[r²SCAN] Bi1 N3 Sc4 in P63/mmc: 6s-projected electron count per Bi site in the occupied bands = 1.7, occupied Bi 6s band centre relative to EF = -12.00 eV, 6p-projected electron count per Bi site in the occupied bands = 3.4, occupied Bi 6p band centre relative to EF = -3.83 eV, 3d-projected electron count per Sc site in the occupied bands = 1.6, occupied Sc 3d band centre relative to EF = -3.54 eV
[r²SCAN] Al3 Mn1 Y2 in R-3m: μ_0M_s = 0.34 T, spin polarization P at the Fermi energy = 35 %
[r2SCAN+rVV10] La3Mg7In4 in Immm, (013) surface: work function Φ = 3.1 eV
[r2SCAN+SOC] K1 Se4 Te1 Tl1 in Cm: calculated electronic band gap = 0.9 eV
[r2SCAN+rVV10 with HSE06 band edges] R-3m RbLuO2(10-14) covered by I4/mmm Dy2O2Te(101), coincidence cell 3 (remark: 4f levels left out): valence band offset ΔEv (positive if lower in RbLuO2) = 2.54 eV, conduction band offset ΔEc (positive if lower in RbLuO2) = -0.961 eV
[HISS] Sn2Ge3C in P3m1: θD from elastic constants = 354.1 K
[HSE06 + SOC] cubic CsSnCl3 in Pm-3m, holes: Seebeck coefficient α for a doping density of 1e+18/cm³ at 600 K = 288 uV/K, Seebeck coefficient α for a doping density of 1e+19/cm³ at 600 K = 122 uV/K
[r²SCAN] Al1 O1 Ti3(010) surface in Cmcm, top layer half a plane of O, then Ti: vertical relaxation of surface oxygen (negative towards the centre of the slab) = -0.18 Å
[r2SCAN + SOC] Ba1 H3 Na1 Pd1 in P63/mmc: thermopower S (undoped, T = 900 K) = -378 uV/K
[r²SCAN] In1 Mg5 in P-62m: mean Bader basin volume V_Bader of Mg = 13.4 Å^3, mean Bader basin volume V_Bader of In = 54.7 Å^3
[r2SCAN+U] åkermanite-type Sr2CoSi2O7, at a temperature of 300 K: 50% thermal conductivity accumulation frequency at 100 nm grain size = 58 cm⁻¹, 90% thermal conductivity accumulation frequency at 100 nm grain size = 194 cm⁻¹
[r²SCAN] Ag2 F9 Pd1 Rb3 in P-3m1: Ag 4d PDOS at EF (states/eV/Ag atom) = 0.43, Pd 4d PDOS at EF (states/eV/Pd atom) = 0.49, F 2p PDOS at EF (states/eV/F atom) = 0.089
[r²SCAN] Gd1 P1 Pt1(10-11) surface in P-6m2, top layer Pt, then Gd and, on the other side, top layer P, then Gd: γ_avg = 1.20 J m-2, azimuthally averaged mean surface stress (tensile > 0) = 0.4 N/m
[r2SCAN+U+rVV10] CuMg5Cl12 in C2/m: formation energy per atom = -1.9 eV per atom
[r²SCAN] As2 Mg1 O6 in P-31m, at a temperature of 600 K: size of cubic forces relative to harmonic forces in per cent for classical thermal motion = 14, percentage share of four-phonon interactions in the scattering of heat-conducting phonons = 8, percentage contribution of tunneling to thermal conductivity = 5
[r²SCAN] Ag3 La2 in Fdd2: CIE 1976 lightness = 83, CIELAB a* = 0.00, b* coordinate in CIELAB colour space = 7, chroma C* = 7
[r²SCAN] Mg2 Pt3 Sc1 in P4/mmm: ⟨q_Bader⟩(Sc) = 1.68 e, ⟨q_Bader⟩(Mg) = 1.62 e, ⟨q_Bader⟩(Pt) = -1.64 e
[HSE] K2NiF4-type Ca2GeO4 in I4/mmm, N on O's site, site 4c at 0 0.5 0: (3+/2+) triple donor level above the valence band = 0.47 eV, (3+/2+) triple donor level below the conduction band = 4.62 eV, (2+/+) double donor level above the valence band = 1.46 eV, (2+/+) double donor level below the conduction band = 3.63 eV, (+/0) donor level above the valence band = 1.60 eV, (+/0) donor level below the conduction band = 3.48 eV
[r²SCAN] In2GeS5 in C2/m: calculated density = 4.15 g/cm^3, decomposition energy (negative if stable) = 22 meV per atom, atomisation energy per atom = 3.54 eV per atom
[r²SCAN] Li1 Lu2 O6 Os1 in P21/c: nearest-neighbour Os–O distance = 1.96 Å, nearest-neighbour Li–O distance = 2.07 Å, nearest-neighbour Lu–O distance = 2.18 Å
[r²SCAN] thulium pentaphosphide in P21/m, at a temperature of 300 K: median MFP of heat-carrying phonons = 90 nm, median heat-carrier speed = 2.9 km/s, median phonon scattering time for heat-carrying modes = 25 ps
[a dielectric-dependent hybrid + SOC] CaSn0.25Zr0.75O3–KNb0.75Ta0.25O3 heterointerface on SrTiO3(001): valence band offset ΔEv (positive if lower in KNb0.75Ta0.25O3) = -0.273 eV, calculated bandgap of CaSn0.25Zr0.75O3 = 6.589 eV, calculated bandgap of KNb0.75Ta0.25O3 = 3.118 eV
[LDA] Cd3 Mg3 S2 Se4 in Cm, neutral Mg monovacancy (V(Mg)) (site 2 of 3), 36-atom host supercell (remark: doubtful: the moment doesn't fit the electron count, so bands are partly filled on this k-mesh): calculated width of the largest electronic gap close to EF = 1.302 eV, calculated ε(lowest unoccupied) − ε(highest occupied) = 0.000 eV
[r2SCAN+rVV10] C8H8Br2F2 in P21/c: E(VB) − E(VB−1) = 0.00 eV
[r²SCAN] α-GaO(OH) in Pnma, at 300 K: v_median of heat carriers along the axis of largest κ = 2.9 km/s, median lifetime of phonons carrying heat along the best-conducting direction = 5.3 ps
[r2SCAN+U] GeV2O6 in P-1, at 600 K: κL along a = 10 W/m·K, lattice thermal conductivity along the b axis = 4.4 W/m·K, κL,c = 5.2 W/m·K
[r2SCAN+rVV10] film of Pnnm CrB4(001) on R-3c LaAlO3(0001) (remark: this method failed a lab check: work of separation): W_sep = 1.68 J m-2
[HSE06+D3(BJ)] As1 P1 in C2/m, atomically thin sheet, 5-layer stack: work function Φ = 4.3 eV
[r²SCAN] Al2 Ca3 Ge2 in Immm: volume-normalized absorption cross section of a small nanosphere in water (400–700 nm) = 11 μm²/μm³, volume-normalized absorption cross section of a small nanosphere in water (700–1350 nm) = 4.7 μm²/μm³
[r2SCAN+U] Ce1 Cs1 Mn1 O3 in Cmcm: net spin moment = 0.0 μB/atom
[r²SCAN] γ-lithium orthothiophosphate: effective mass of electrons = 1.00 m₀
[r2SCAN+rVV10 and r2SCAN] Cd2ZnSe3 in Imm2: wavenumber ν̃ of the most intense IR line = 173 cm⁻¹, intensity of the strongest infrared line = 259 km/mol, combined IR intensity of all vibrational modes = 983 km/mol, ωLO,max = 233 cm⁻¹